DFT results

La3TaO7 (lanthanum tantalum oxide) in Cmmm, hole carriers by r2SCAN+SOC → thermoelectric power (TEP) at 600 K with doping of 1e+18 per cubic centimetre 794 μV/K, thermoelectric power (TEP) at 600 K with doping of 1e+19 per cubic centimetre 596 μV/K, thermoelectric power (TEP) at 600 K with doping of 1e+20 per cubic centimetre 398 μV/K, thermoelectric power (TEP) at 600 K with doping of 1e+21 per cubic centimetre 204 μV/K
Zr6Ru5Pt intermetallic in Immm by DFT-r2SCAN → real part of the dielectric function at 633 nm 1.2, absorptive part ε2 of the complex permittivity for 633 nm light 18
Sr2Mg2SiGe in P4mm by DFT-HSE06 (remark: without LO-TO splitting) → ω_max(Γ) 299 cm-1
Zr4CuC2 (zirconium copper carbide) in Cmcm by DFT-r2SCAN → EFG tensor eigenvalue Vzz for Cu -4.79 ×10²¹ V/m², Cu quadrupolar asymmetry parameter ηQ 0.20, modulus of the copper nuclear quadrupole coupling e²Qq/h 25.5 MHz, highest Cu NQR frequency 12.8 MHz, EFG tensor eigenvalue Vzz for C -0.34 ×10²¹ V/m², C quadrupolar asymmetry parameter ηQ 0.35
Li2PtH6 (lithium platinum hydride) in Fm-3m by DFT-r2SCAN → Fröhlich coupling constant α for electrons 2.05, electron polaron binding energy 95 meV, polaron mass for electrons 0.58 mₑ, Fröhlich electron-phonon coupling parameter for holes 2.84, hole polaron binding energy 133 meV, hole effective mass including the polaron correction 1.4 mₑ
AsHf4N2Sn in P-6m2 by r2SCAN+rVV10 → DOS near EF (about ±0.2 eV) 0.274 states/eV per atom
Zr4MgSn in I422 by DFT-HSE06 (remark: doubtful: it includes the strain energy of another functional's geometry) → enthalpy of formation -0.17 eV per atom
AuIrO4 (gold iridium oxide) in P-1 by DFT-r2SCAN → maximum atomic magnetic moment μ_max 0.62 μ_B, magnetization 0.00 T, energetic preference for ferromagnetism over the lowest-lying alternative ordering -26 meV per magnetic atom
B4La2O9 in P-1, T = 300 K by DFT-r2SCAN → lattice thermal conductivity 5.6 W/(m·K), lattice contribution to thermal conductivity in the isotopically pure limit 5.6 W/(m·K), phonon thermal conductivity for a grain size of 100 nm 3.5 W/(m·K), lattice thermal diffusivity 2.4 mm²/s, CV 2.35 MJ/(m³ K), heat-capacity-weighted mean anharmonic linewidth relative to frequency (%) 1.3
Ni3Sn2 intermetallic in R-3m, (10-11) surface plane, film thickness 4.4 Å by DFT-HSE06 → DOS near EF (about ±0.2 eV) 0.726 states/eV per atom
K2SrSnTe4 (potassium strontium tin telluride) in I-42m by DFT-HSE06 → calculated VBM–CBM gap 1.64 eV
TiO2 glass, Ge_{Ti} defect, averaged over sites by DFT-HSE06 (remark: this method missed its lab check; a learned potential made the glass; only 2 of 6 sites gave a value) → vertical charge transition level above the VBM, charge -2 to -1 1.99 eV, vertical trap depth below the conduction band edge for q = -2 → -1 2.23 eV
ScNbGaC (scandium niobium gallium carbide) in P-6m2 by DFT-r2SCAN → real part of the dielectric function at 633 nm -0.83, absorptive part ε2 of the complex permittivity for 633 nm light 20
largely disordered Zr3Os on amorphous Al2O3 with 4.5 O/nm² between them by DFT-r2SCAN (remark: a learned potential made the glass; this method failed its lab check) → EWF 3.737 eV
AuNi2Sn intermetallic in P4/mmm by PET-OMat-S (machine-learned potential) → bulk modulus B 145 GPa
LaNiP (lanthanum nickel phosphide) in P63/mmc by DFT-r2SCAN → imaginary part of the dielectric constant due to interband transitions at 0.5 eV 10, imaginary part of the dielectric constant due to interband transitions at 0.75 eV 8.2, imaginary part of the dielectric constant due to interband transitions at 1 eV 25, imaginary part of the dielectric constant due to interband transitions at 1.25 eV 21, imaginary part of the dielectric constant due to interband transitions at 1.5 eV 15, imaginary part of the dielectric constant due to interband transitions at 2 eV 15
LaPd intermetallic in Pnma by DFT-r2SCAN → elastic stiffness constant C11 90.5 GPa, elastic stiffness constant C12 61.5 GPa, elastic stiffness constant C13 53.1 GPa, elastic stiffness constant C22 90.9 GPa, elastic stiffness constant C23 70.6 GPa, elastic stiffness constant C33 99.1 GPa
Ca2MgBi2 in Cmc21 by HSE06+SOC → Seebeck coefficient S (undoped, DOS scattering, 300 K) 286 μV/K, Seebeck coefficient S (undoped, DOS scattering, 600 K) 123 μV/K, Seebeck coefficient S (undoped, DOS scattering, 900 K) 58 μV/K
Y2ZrS5 (yttrium zirconium sulfide) in Pnma by DFT-r2SCAN → energy spacing of the two uppermost valence bands 0.12 eV
AsCTa2 in R3m by DFT-r2SCAN → DOS at the Fermi level (SOC included) 0.40 per eV per atom
ordered LiSr0.5Ca0.5As in P-3m1 by GW (G0W0 from PBEsol) → calculated direct band gap 2.180 eV
Ba2CuWO6 (barium copper tungsten oxide) in I4/mmm, T = 300 K by DFT-r2SCAN → lattice thermal conductivity 5.1 W/(m·K), lattice contribution to thermal conductivity in the isotopically pure limit 5.1 W/(m·K), phonon thermal conductivity for a grain size of 100 nm 3.9 W/(m·K), lattice thermal diffusivity 2.0 mm²/s, CV 2.50 MJ/(m³ K), heat-capacity-weighted mean anharmonic linewidth relative to frequency (%) 2.1
Zr3Co8Ga intermetallic in R3m by DFT-r2SCAN → EFG tensor eigenvalue Vzz for Ga -0.74 ×10²¹ V/m², Ga quadrupolar asymmetry parameter ηQ 0.00, modulus of the gallium nuclear quadrupole coupling e²Qq/h 3.07 MHz, highest Ga NQR frequency 1.53 MHz
Y2Cu3 intermetallic in Cmcm by DFT-r2SCAN → bulk modulus B 77 GPa